Computed values

compound  symmetry  functional  density of states within about 0.2 eV of the Fermi level [states/eV per atom]  spin polarisation near the Fermi level [%]  shear modulus (Hill average) [GPa]  Young's modulus (Hill average) [GPa]  elastic constant C11 [GPa]  elastic constant C12 [GPa]
UPtGa intermetallic  P-62m, No. 189  PBEsol  1.690  71.85  52.28  140.4  195.4  95.17